[r2SCAN] LuY3O6 (space group C2), absolute temperature 300 K: κL = 9.9 W/m-K, isotopically pure κph = 9.9 W/m-K, phonon thermal conductivity κph in grains of size 100 nm = 4.6 W/m-K, phonon thermal diffusivity = 4.3 mm²/s, constant-volume heat capacity = 2.28 MJ/(m³ K), heat-capacity-weighted relative anharmonic linewidth (% of phonon frequency) = 1.3
[r2SCAN] RbKAgF6 (space group Cm), at 300 K: κL = 0.87 W/m-K, isotopically pure κph = 0.87 W/m-K, phonon thermal conductivity κph in grains of size 100 nm = 0.79 W/m-K, phonon thermal diffusivity = 0.37 mm²/s, constant-volume heat capacity = 2.35 MJ/(m³ K), heat-capacity-weighted relative anharmonic linewidth (% of phonon frequency) = 6.9